First-principles data

r²SCAN predicts that SrFe₃Ge₂ (P6₃/mmc, #194) has a 3d orbital population per Fe atom (occupied states) of 6.8, an occupied Fe 3d band centre relative to E_F of -2.48 eV, a 4s orbital population per Ge atom (occupied states) of 1.6, an occupied Ge 4s band centre relative to E_F of -9.01 eV, a 4p orbital population per Ge atom (occupied states) of 3.5 and an occupied Ge 4p band centre relative to E_F of -3.14 eV.